fergusonite lutetium tantalate in C2/c, No. 15 / r2SCANh / volume of the unit cell 282.7 Å³ / number of formula units Z 4
AlCuF2Cl2 in P4mm, No. 99 / DFT (LDA) / volume of the unit cell 93.33 Å³ / number of formula units Z 1
CuCo4Ni3 in C2/m / DFT-PBEsol / volume of the unit cell (Z = 2) 167.7 Å³ / volume per atom 10.48 Å³
KOCN (potassium cyanate) in Ima2, No. 46 / DFT-PBE / volume of the unit cell 274.2 Å³ / number of formula units Z 4
BrF3 (bromine trifluoride) in Cmc2_1, No. 36 / rev-vdW-DF2 / volume of the unit cell (Z = 4) 251.3 Å³ / volume per atom 15.71 Å³
intermetallic Sc3Ir2Zn in P4/mmm, No. 123 / DFT (LDA) / volume of the unit cell 97.46 Å³ / number of atoms in the cell 6
B1-molybdenum mononitride in Fm-3m, No. 225 / TPSS / volume of the unit cell 81.71 Å³ / number of formula units Z 4
MoVNb2Ta2N6 in P-6, No. 174 / SevenNet-0 (machine-learned potential) / volume of the unit cell (12 atoms) 135.9 Å³
Al2AsSb in Pmn2_1, No. 31 / PW91 / volume of the unit cell 212.5 Å³ / number of formula units Z 2
intermetallic CaLa in P-6m2, No. 187 / DFT (LDA) / volume of the unit cell 69.48 Å³ / number of formula units Z 1
Al4B3N3As4 in R3m, No. 160 / DFT-PBEsol / volume of the unit cell (hexagonal axes) 545.2 Å³ / number of atoms in the cell 42
Cu2RhSe4 (copper rhodium selenide) in P2/m, No. 10 / r2SCAN+D3(BJ)-ATM / volume of the unit cell 132.0 Å³ / number of formula units Z 1
Ba2HfZrO6 (barium hafnium zirconium oxide) in P4/mmm, No. 123 / PET-MAD-S 1.6 (machine-learned potential) / volume of the unit cell 147.0 Å³ / number of formula units Z 1
Li3NpS4 (lithium neptunium sulfide) in Fmmm, No. 69 / DFT-PBEsol / volume of the unit cell (64 atoms) 1142 Å³
Sc2GaBN4 in Pm, No. 6 / DFT-PBE / volume of the unit cell 85.37 Å³ / number of atoms in the cell 8 / volume per atom 10.67 Å³
ZrBe2 in P6/mmm / r2SCAN+rVV10 / volume of the unit cell (3 atoms) 40.77 Å³
β-aluminum fluoride / DFT-PBE / volume of the unit cell 621.0 Å³ / number of formula units Z 12 / volume per atom 12.94 Å³
K3NiO2 (potassium nickel oxide) in P4_2/mnm, No. 136 / SevenNet-0 (machine-learned potential) / volume of the unit cell 263.3 Å³ / number of atoms in the cell 12
AlN (aluminum nitride) / optB88-vdW / volume of the unit cell (4 atoms) 43.00 Å³ / volume per atom 10.75 Å³
Ga4InAlP4As2 in Cm, No. 8 / PET-MAD-S 1.6 (machine-learned potential) / volume of the unit cell 526.3 Å³ / number of formula units Z 2
Ni2IrO5 in C2/m / r2SCAN+U / volume of the unit cell (16 atoms) 178.6 Å³
AuMo3Te3 (gold molybdenum telluride) in P6_3/m, No. 176 / r2SCAN+rVV10 / volume of the unit cell 352.7 Å³ / number of atoms in the cell 14
WSSe in P-3m1, No. 164 / vdW-DF-cx / volume of the unit cell (Z = 2) 116.0 Å³
TiPd2Au4 in C2/m / DFT-PBEsol / volume of the unit cell 222.6 Å³ / number of formula units Z 2 / volume per atom 15.90 Å³
CsCl-type HgLa / PET-MAD-S 1.6 (machine-learned potential) / volume of the unit cell (2 atoms) 59.33 Å³
rock salt silver bromide / GFN1-xTB (tight binding) / volume of the unit cell 201.1 Å³ / number of formula units Z 4
NaCuMnSe2 (sodium copper manganese selenide) in P3m1, No. 156 / DFT-r2SCAN / volume of the unit cell 103.8 Å³ / number of formula units Z 1
InBr2Cl in C2 / r2SCAN+D3(BJ) / volume of the unit cell (Z = 4) 477.7 Å³
cubic antiperovskite Sr3SiO in Pm-3m, No. 221 / MACE-MPA-0 (machine-learned potential) / volume of the unit cell (Z = 1) 128.5 Å³
ordered Li3PTe3.5Se0.5 in Pm, No. 6 / PET-OMat-S (machine-learned potential) / volume of the unit cell (16 atoms) 471.1 Å³
CuAu-ordered In0.5Ga0.5Sb / PBE+D3(BJ) / volume of the unit cell 129.6 Å³ / number of atoms in the cell 4
Zn5S2SeTe2 in R3m / DFT-PBEsol / volume of the unit cell (hexagonal axes) 697.3 Å³ / number of atoms in the cell 30